Computed values

Within r²SCAN, TiGe in P63/mmc is found to have a cell volume (Z = 2) of 85.63 Å³.
Within r²SCAN, Sn<sub>3</sub>Li<sub>7</sub> in P2<sub>1</sub>/m, #11 is found to have a cell volume (20 atoms) of 364.2 Å³.
Within r²SCAN, In2AuSb in F-43m is found to have a cell volume (16 atoms) of 391.0 Å³ and a volume per atom of 24.44 Å³.
α-MnAs in P63/mmc was studied in r²SCAN, where its cell volume equals 69.44 Å³, its number of atoms in the cell equals 4 and its volume per atom equals 17.36 Å³.
Within r2SCAN+U, RhCoLa<sub>2</sub>O<sub>6</sub> in P2<sub>1</sub>/c, #14 is found to have a cell volume of 248.4 Å³ and a number of formula units Z of 2.
Within r²SCAN, Pt<sub>2</sub>Co<sub>5</sub>Mn in I4/mmm, #139 is found to have a cell volume of 201.6 Å³ and a number of formula units Z of 2.
Within GFN1-xTB (tight binding), Zr2SSe3 in P3m1 (remark: doubtful: it relaxed to a cell whose proportions differ from the given one's by over 8%) is found to have a cell volume (6 atoms) of 142.2 Å³ and a volume per atom of 23.70 Å³.
Ni<sub>2</sub>LaP<sub>2</sub> in I4/mmm, #139 was studied in r²SCAN (remark: doubtful: it relaxed to a cell whose proportions differ from the given one's by over 8%), where its cell volume (Z = 2) equals 160.3 Å³.
Al<sub>3</sub>Ni<sub>2</sub>U in P6/mmm, #191 was studied in DFT-LDA (remark: not the ground state), where its cell volume equals 88.04 Å³ and its number of formula units Z equals 1.
Within r²SCAN, Ga<sub>3</sub>Co<sub>4</sub>Ta in I4/mmm, #139 is found to have a cell volume (Z = 2) of 196.8 Å³.
Within DFT-LDA, ReNbSe<sub>3</sub>Te in P3m1, #156 is found to have a cell volume of 126.0 Å³ and a number of atoms in the cell of 6.
Within rev-vdW-DF2, samaria in C2/m, #12 is found to have a cell volume of 448.8 Å³ and a number of atoms in the cell of 30.
NiAs-type NiTe in P63/mmc was studied in HSE, where its cell volume (4 atoms) equals 71.61 Å³ and its volume per atom equals 17.90 Å³.
Within PET-OMat-S (machine-learned potential), In<sub>4</sub>PNSb<sub>2</sub> in Amm2, #38 is found to have a cell volume of 448.0 Å³ and a number of atoms in the cell of 16.
Zr<sub>2</sub>Hf<sub>4</sub>N<sub>5</sub> in C2/m, #12 was studied in GGA-PBEsol, where its cell volume (22 atoms) equals 276.5 Å³.
Ge<sub>2</sub>N<sub>2</sub>O in Cmc2<sub>1</sub>, #36 was studied in SevenNet-l3i5 (machine-learned potential), where its cell volume (Z = 4) equals 284.0 Å³.
CuBiTe2 in R3m was studied in GGA-PBEsol, where its cell volume (hexagonal axes, 12 atoms) equals 378.0 Å³.
Within r²SCAN, sodium orthoniobate in C2/m, #12 is found to have a cell volume of 774.4 Å³, a number of formula units Z of 8 and a volume per atom of 12.10 Å³.
Ga<sub>8</sub>P<sub>3</sub>Sb<sub>5</sub> in P3m1, #156 was studied in BEEF-vdW, where its cell volume equals 429.8 Å³, its number of formula units Z equals 1 and its volume per atom equals 26.86 Å³.
Ga<sub>2</sub>AlIn<sub>3</sub>P<sub>3</sub>Sb<sub>3</sub> in P31m, #157 was studied in GGA-PBEsol, where its cell volume (Z = 1) equals 324.0 Å³.
V<sub>5</sub>CdTl<sub>4</sub>O<sub>15</sub>Cl in P4, #75 was studied in r²SCAN, where its cell volume equals 457.3 Å³ and its number of formula units Z equals 1.
alpha-indium(I) chloride in P2<sub>1</sub>3, #198 was studied in r²SCAN, where its cell volume equals 1887 Å³ and its number of atoms in the cell equals 64.
GaMg<sub>2</sub>AgTe<sub>4</sub> in I-42m, #121 was studied in HSE06+D3, where its cell volume (Z = 2) equals 489.9 Å³ and its volume per atom equals 30.62 Å³.
Al<sub>2</sub>GaInN<sub>4</sub> in Cm, #8 was studied in PET-OMAD-S (machine-learned potential), where its cell volume equals 190.4 Å³, its number of atoms in the cell equals 16 and its volume per atom equals 11.90 Å³.